r2SCAN run on V3CoNi2Si3 (P21/c), (201) surface finished: specific surface energy = 2.47 J m-2
r2SCAN run on Fe2GeO5 (P42/mbc), (100) surface (remark: may be polar) finished: specific surface energy = 1.10 J m-2